[optPBE-vdW] Heusler TiRu2Sn: unit cell volume (16 atoms) = 251.2 Å³
[r2SCAN] Tb5Al4C6H2 [R3m]: conventional cell volume (hexagonal axes, 51 atoms) = 712.0 Å³
[HSE06] CsCuS4 [P212121]: cell volume (24 atoms) = 670.1 Å³, volume per atom = 27.92 Å³
[r2SCAN] CaIn2Cl4 [Pbam]: conventional cell volume = 432.9 Å³, number of formula units Z = 2
[GFN1-xTB (tight binding)] ordered In0.2Ga0.8P [I-4]: cell volume = 459.0 Å³, number of atoms in the cell = 20
[LDA] PtNi3Al4 [Im-3m]: conventional cell volume (16 atoms) = 194.3 Å³
[HSE06+D3] ReSTe [P-1]: unit cell volume (12 atoms) = 261.6 Å³
[r2SCAN] In2Al8P5Sb4As [Cm]: volume of the unit cell = 999.0 Å³, number of formula units Z = 2
[LDA] AgCu2SiS4 [I-42m]: cell volume = 283.6 Å³, number of atoms in the cell = 16
[r2SCAN] Ti11B18C2 [Immm]: volume of the conventional unit cell (Z = 2) = 533.2 Å³, volume per atom = 8.600 Å³
[r2SCAN+U] Cd2MnNpO6 [R-3]: cell volume V (hexagonal axes) = 392.7 Å³, number of atoms in the cell = 30
[PBEsol] Nowotny–Juza LiZnP: conventional cell volume = 182.7 Å³, number of formula units Z = 4, volume per atom = 15.22 Å³
[r2SCAN] ordered Y2Hf0.5Zr0.5Zn3 [C2/m]: unit cell volume = 502.1 Å³, number of atoms in the cell = 24
[vdW-DF3-opt1] LiHgBiF6 [P3]: unit cell volume = 109.7 Å³, number of formula units Z = 1
[r2SCAN] La3Pt4Zn4 [Immm]: unit cell volume = 449.0 Å³, number of formula units Z = 2
[r2SCAN+rVV10] C9H10N3O9Sm [P-1]: unit-cell volume = 641.9 Å³, number of formula units Z = 2
[MACE-MPA-0 (machine-learned potential)] Fe2CuNi5 [Pmmm]: volume of the conventional unit cell = 90.76 Å³, number of formula units Z = 1
[HSE06] GaAlNAs [P3m1]: unit cell volume (4 atoms) = 66.01 Å³
[r2SCAN] CaMg2N2 [P-3m1]: unit cell volume = 65.35 Å³, number of formula units Z = 1
[optPBE-vdW] SnGe2 [I41/amd]: unit cell volume = 339.5 Å³, number of formula units Z = 4
[PBEsol] Ba2ZnUO6 [Fm-3m]: unit-cell volume (40 atoms) = 581.5 Å³
[r2SCAN] Ba3Sr6In [P21/m]: volume of the conventional unit cell (20 atoms) = 1101 Å³, volume per atom = 55.07 Å³
[HSE06] Pt2Mo-type MoNi2 [Immm]: volume of the conventional unit cell = 71.29 Å³, number of formula units Z = 2
[r2SCAN] Mg2Cd3HgS6 [P3m1]: cell volume V (12 atoms) = 294.9 Å³, volume per atom = 24.57 Å³
[r2SCAN+rVV10] La2(CN2)NCl [Cmmm]: cell volume V = 504.0 Å³, number of atoms in the cell = 28
[r2SCAN] ordered Hf0.5Ti0.5Nb2Ga3 [C2/m]: unit cell volume (24 atoms) = 395.2 Å³
[HSE06] SrTaN2 [R-3m]: volume of the conventional unit cell (hexagonal axes, 12 atoms) = 156.4 Å³
[r2SCAN] Ti4Si [Ibam]: conventional cell volume (Z = 4) = 326.4 Å³
[r2SCAN] CoNiRh4Ga2 [P4/mmm]: unit cell volume (Z = 1) = 104.6 Å³
[PET-OMat-S (machine-learned potential)] Ir3NiGa2 [P-3m1]: cell volume (Z = 1) = 82.42 Å³, volume per atom = 13.74 Å³
[PBEsol] Ca2HgO2Cl2 [C2/m]: volume of the unit cell (14 atoms) = 271.5 Å³, volume per atom = 19.39 Å³
[r2SCAN+U] LiV2O5 [Pmn21]: unit cell volume (Z = 2) = 188.8 Å³